Simulation summary

At the r2SCAN+rVV10 with HSE06 band edges level, a Li$_{2}$O(111) (Fm$\bar{3}$m)/BAs(111)B (F$\bar{4}$3m) junction shows a valence offset (film less substrate) of -4.76 eV and a conduction offset (film less substrate) of 0.155 eV.

At the r2SCAN+rVV10 with HSE06 band edges level, Fm-3m CaO(100) on P21/c ZrO2(110), fit 2 shows a valence offset (film less substrate) of 0.352 eV and a conduction offset (film less substrate) of 0.462 eV.